CuAgZnSnS4 (space group I-4) by LDA => volume of the unit cell 323.5 Å³, number of formula units Z 2
dichromium nitride (Cr2N) (space group No. 141) by PBEsol => volume of the unit cell (12 atoms) 111.6 Å³